Computed values

r2SCAN predicts that La4AlSn8 (Pmm2) has a La-5d N(EF) per eV per La atom of 0.40, a La-4f N(EF) per eV per La atom of 0.077, an Al-3p N(EF) per eV per Al atom of 0.13, a Sn-5s N(EF) per eV per Sn atom of 0.031 and a Sn-5p N(EF) per eV per Sn atom of 0.24. r2SCAN predicts that LaZrIr2Zn (I-4m2, #119) has a DOS at the Fermi level (SOC included) of 0.51 per eV per atom and an E_coh with spin-orbit coupling of 5.47 eV atom⁻¹.